Computed values

- Mo4Ta3Ti2 in P-3m1: DFT-r2SCAN volume of the conventional unit cell 148.3 Å³, number of formula units Z 1
- lead metagermanate in Pmmn: rev-vdW-DF2 volume of the conventional unit cell 144.2 Å³, number of atoms in the cell 10
- Sn3TiS7Te in P3m1: r2SCAN+rVV10 volume of the conventional unit cell (Z = 1) 279.1 Å³, volume per atom 23.26 Å³
- InNbHfC in P-3m1: r2SCAN+SOC volume of the conventional unit cell (Z = 2) 133.2 Å³
- RuZn2La3Sr3O12 in Cm: DFT-r2SCAN volume of the conventional unit cell (Z = 2) 583.4 Å³, volume per atom 13.89 Å³
- WN2 in P6422: r2SCAN+D3(BJ) volume of the conventional unit cell 185.4 Å³, number of atoms in the cell 9
- RhAgS2 in R-3m: rev-vdW-DF2 volume of the conventional unit cell (hexagonal axes, 12 atoms) 231.4 Å³, volume per atom 19.28 Å³
- WV2HfO10 in P4: PET-MAD-S 1.6 (machine-learned potential) volume of the conventional unit cell 184.9 Å³, number of formula units Z 1
- MgCu2Ge in Fm-3m: AM05 volume of the conventional unit cell 225.6 Å³, number of formula units Z 4, volume per atom 14.10 Å³
- CaIn3Pd4 in Im-3m: DFT-PBEsol volume of the conventional unit cell (Z = 2) 284.2 Å³
- Sc2AlN3 in C2/m: DFT-PBEsol volume of the conventional unit cell 246.5 Å³, number of atoms in the cell 24
- Rh6BaSb4 in I4mm: DFT-r2SCAN volume of the conventional unit cell 450.3 Å³, number of atoms in the cell 22